Within PET-OMAD-S (machine-learned potential), orthorhombic B3P2N (space group Imm2) is found to have a longitudinal speed of sound in a polycrystal of 11.61 km/s, a transverse speed of sound in a polycrystal of 7.287 km/s and an elastic Debye temperature of 1127 K.